crystal, method, net change in energy since the start [eV]
"Si: silicon with 2 O and 1 Si added, structure 555e7c", r2SCAN, -0.54